r²SCAN predicts that Rh7Er4Sb6 [Im-3m, cubic] has an average net Bader charge per Er atom of 1.66 e, an average net Bader charge per Rh atom of -0.76 e and an average net Bader charge per Sb atom of -0.22 e.
r²SCAN gives Al2AuRu [P4/mmm, tetragonal] an average net Bader charge per Ru atom of -2.27 e, an average net Bader charge per Au atom of -1.76 e and an average net Bader charge per Al atom of 2.02 e.